According to r²SCAN, tetragonal AlCaLaO4 (No. 107) has a total spin moment per formula unit of 0.00 μB.